When Sr2CmO4 (Pbam, No. 55) is calculated with r²SCAN, the mean Bader basin volume V_Bader of Sr is 16.9 Å³, the average Bader volume of Cm is 16.1 Å³ and the mean Bader basin volume V_Bader of O is 15.7 Å³.
When Y2Mg3Au2 (C2/m) is calculated with r²SCAN, the mean Bader basin volume V_Bader of Y is 18.2 Å³, the mean Bader basin volume V_Bader of Mg is 10.6 Å³ and the mean Bader basin volume V_Bader of Au is 44.2 Å³.
When YAgGa (Imm2, No. 44) is calculated with r²SCAN, the mean Bader basin volume V_Bader of Y is 16.4 Å³, the mean Bader basin volume V_Bader of Ag is 24.5 Å³ and the mean Bader basin volume V_Bader of Ga is 21.9 Å³.
We ran r2SCAN+rVV10 on C26H40P2 (P-1, No. 2) and found that its mean Bader basin volume V_Bader of C is 10.2 Å³, its mean Bader basin volume V_Bader of H is 6.9 Å³ and its mean Bader basin volume V_Bader of P is 19.0 Å³.
We ran r²SCAN on ZrZnIn (P63/mmc) and found that its mean Bader basin volume V_Bader of Zr is 17.1 Å³, its mean Bader basin volume V_Bader of Zn is 17.7 Å³ and its mean Bader basin volume V_Bader of In is 23.5 Å³.
We ran r2SCAN+rVV10 on K3Pr2ErTe6 (C2/m, No. 12) and found that its mean Bader basin volume V_Bader of K is 22.3 Å³, its mean Bader basin volume V_Bader of Pr is 22.2 Å³, its mean Bader basin volume V_Bader of Er is 17.3 Å³ and its mean Bader basin volume V_Bader of Te is 51.3 Å³.
We ran r2SCAN+rVV10 on C5H9O4PS (Pna2_1, No. 33) and found that its mean Bader basin volume V_Bader of C is 7.0 Å³, its mean Bader basin volume V_Bader of H is 5.7 Å³, its mean Bader basin volume V_Bader of P is 4.4 Å³, its mean Bader basin volume V_Bader of O is 14.8 Å³ and its mean Bader basin volume V_Bader of S is 36.0 Å³.
We ran r²SCAN on K2U2MoO10 (P21/c) and found that its mean Bader basin volume V_Bader of K is 20.9 Å³, its mean Bader basin volume V_Bader of U is 14.5 Å³, its mean Bader basin volume V_Bader of Mo is 10.9 Å³ and its mean Bader basin volume V_Bader of O is 16.9 Å³.